[vdW-DF] hafnium vanadium oxide HfVO4 in R-3m (remark: another spin order may be lower): net moment per formula unit = 1.00 μB
[WC] bismuth iron telluride BiFeTe3 in Pm-3m (remark: doubtful; another spin order may be lower): net moment per formula unit = 2.56 μB
[rSCAN] SrIr2O6 in P-31m (remark: other calculations of this phase find no net moment): net moment per formula unit = 2.09 μB
[DFT (r2SCAN)] V7AgO12 in C2/m: net moment per formula unit = 0.16 μB